Laboratory data

| formula | unit cell volume, experimental |
|---|---|
| Au6Hg5 (aurihydrargyrumite, P63/mcm, 22 atoms per cell, powder XRD) | 430.4 Å³, or 19.56 Å³ per atom |
| GaP (zincblende, F-43m, 8 atoms per cell, table headed low temperature) | 161.9 Å³, or 20.23 Å³ per atom |